DFT results

With PBE+D3(BJ), we obtain for trigonal MoNbSe3Te (P3m1, no. 156) a unit cell volume of 257.6 Å³ and a number of formula units Z of 2. Calculations on tetragonal Cr2LaTlO8 (P4/nnc, no. 126) with DFT-r2SCAN yield a unit cell volume (Z = 2) of 367.7 Å³.